Crystal & Symmetry & Case & Method & Remark & Energy of formation [eV] \\
\hline
Ga$_{2}$Al$_{2}$P$_{3}$As & No. 6 & neutral arsenic-site vacancy (VAs), 32-atom cell, from the pure elements & r²SCAN & - & 4.0 \\
Ba$_{3}$Mo$_{2}$O$_{9}$ & No. 167 & neutral oxygen-site vacancy (VO), site 18e at 0.85 0 0.25, O-rich & r²SCAN & - & 3.9 \\
Sr2ZnGe2O7 & P-421m & neutral O vacancy, site 4e at 0.36 0.86 0.72, O-rich & r²SCAN & - & 3.6 \\
Pt3Cu7 & P-1 & neutral Pt vacancy (next to 10 Cu and 2 Pt), 30-atom cell, Pt-rich & HSE & doubtful: it includes the strain energy of another functional's geometry & 1.5 \\
Hf$_{2}$TaS$_{2}$Se$_{4}$ & No. 156 & neutral sulfur-site vacancy (VS) (next to 3 Ta), 36-atom cell, from the pure elements & vdW-DF & doubtful: it includes the strain energy of another functional's geometry & 2.9 \\
LaCu$_{2}$GeSi & No. 107 & neutral copper-on-lanthanum antisite (CuLa), 25-atom cell, from the pure elements & r²SCAN & - & 5.0 \\
Sc2InN3 & P2/m & neutral In-on-Sc antisite (site 1 of 3), 24-atom cell, from the pure elements & HSE & doubtful: it includes the strain energy of another functional's geometry & 4.7 \\
TiNi$_{12}$ & No. 139 & neutral nickel-site vacancy (VNi) (12-fold site), 26-atom cell, Ti-rich & MACE-MPA-0 (machine-learned potential) & - & 1.2 \\
Mo2S3Te & P2/m & neutral S vacancy (site 1 of 3), 24-atom cell, from the pure elements & r²SCAN+D3(BJ)+SOC & - & 3.7 \\
CsMg3CdAs3 & Pmm2 & neutral F interstitial, 32-atom cell, from the pure elements & r²SCAN & - & -3.2 \\
Ni12P5 & P-1 & neutral P interstitial, 34-atom cell, P-rich & LDA & doubtful: it includes the strain energy of another functional's geometry & 1.6 \\
BaCa6Mg2 & P4/mmm & neutral Xe interstitial, 36-atom cell, from the pure elements & r²SCAN & - & 2.2 \\
La$_{8}$SiGe$_{5}$ & No. 82 & neutral interstitial lanthanum ($\mathrm{La_{i}}$), 28-atom cell, from the pure elements & r²SCAN & - & 2.1 \\
Ge$_{3}$Si$_{2}$O(PO$_{4}$)$_{6}$ & No. 163 & neutral phosphorus-site vacancy (VP), P-rich & r²SCAN & - & 13.0 \\
Ba$_{4}$Cu$_{3}$O$_{6}$Se & No. 229 & neutral oxygen-site vacancy (VO), 28-atom cell, from the pure elements & GGA-PBEsol & - & 2.6 \\
SrGa2S4 & Cccm & neutral Ga vacancy, Ga-rich & r²SCAN & - & 5.1 \\